First-principles data

Compound; Space group; System; Functional; Volume [Å³ per atom]
Mg1 S4 Se2 Zn5; P3m1, #156; under biaxial strain of +2% in the (0001) plane; MACE-MPA-0 (machine-learned potential); 22.5
Fe1 Mg1 Rh14; P4/mmm, #123; -; r2SCAN meta-GGA; 13.8
Cu2 Rb2 S4 Zr1; C2/m, #12; -; HSE06 hybrid DFT; 22.2
Co1 Ge1 Zr1; P4/nmm, #129; -; r2SCAN meta-GGA; 15.9